First-principles data

- BeHgZn2S4 (R3m): r²SCAN unit cell volume (hexagonal axes, 24 atoms) 471.8 Å³
- trigonal InGaNAs (P3m1): MACE-MPA-0 (machine-learned potential) unit-cell volume 78.09 Å³, number of formula units Z 1
- hexagonal SnO2 (P63/mmc): GGA-PBE volume of the conventional unit cell (12 atoms) 357.0 Å³
- gamma-PtI4: r2SCAN+rVV10 unit cell volume (Z = 8) 1432 Å³
- tetragonal Ti5Ru3 (P4/mmm): r²SCAN unit cell volume (8 atoms) 119.6 Å³
- tetragonal Li4LaAl8 (I4/mmm): GGA-PBE unit cell volume 451.4 Å³, number of atoms in the cell 26
- hexagonal LiO: GGA-PBEsol unit cell volume 63.97 Å³, number of atoms in the cell 8, volume per atom 7.996 Å³
- hexagonal CsBaSb (P63/mmc): r²SCAN unit-cell volume 255.1 Å³, number of atoms in the cell 6